DFT results

Within r2SCAN+rVV10, Zr2TiS5Se (No. 8) is found to have a ⟨dNN⟩ (Zr site, 6-fold coordination) of 2.566 Å.